{"formula": "K2TeO4", "sg": "P21/c", "xc": "r²SCAN+rVV10, for its lowest face", "surface energy [J/m²]": 0.46, "surface ionisation energy of the face [eV]": 4.03}
{"formula": "H4Ni3O5", "sg": "P-3m1, no. 164", "xc": "r²SCAN+U, for its lowest face", "surface energy [J/m²]": 0.16}